First-principles data

TiPd2O6 (P-31m) was studied in HSE06, where its volume of the unit cell (9 atoms) equals 91.75 Å³ and its volume per atom equals 10.19 Å³. V4WTa3Ge4 (#107) was studied in PBEsol, where its volume of the unit cell (24 atoms) equals 353.7 Å³. Within HSE06+D3, C5H4N2O2 (#11) is found to have a cell volume V of 255.9 Å³, a number of formula units Z of 2 and a volume per atom of 9.842 Å³. Mo3NbSi3Ge (#6) was studied in PBE, where its cell volume equals 125.3 Å³ and its number of formula units Z equals 1. Within r2SCAN, ScTl2LiF6 (#164) is found to have a unit-cell volume (10 atoms) of 160.6 Å³ and a volume per atom of 16.06 Å³. Within HSE06, RuV (#129) is found to have a volume of the unit cell (Z = 2) of 52.84 Å³. Within PET-OMat-S (machine-learned potential), CdMgBe2Se4 (#82) is found to have a unit cell volume (16 atoms) of 354.6 Å³. CdZnMg4O6 (#8) was studied in PBEsol, where its unit cell volume equals 300.1 Å³ and its number of atoms in the cell equals 24. Within PBEsol, B3NPAs (#8) is found to have a cell volume V of 129.8 Å³, a number of atoms in the cell of 12 and a volume per atom of 10.82 Å³. ScBiLaKO6 (#7) was studied in r2SCAN, where its conventional cell volume equals 277.8 Å³ and its number of atoms in the cell equals 20. NbAlSr2O6 (#225) was studied in LDA, where its conventional cell volume (Z = 4) equals 455.0 Å³. Within HSE06, Bi3YO6 (#206) is found to have a cell volume of 1312 Å³ and a number of formula units Z of 8.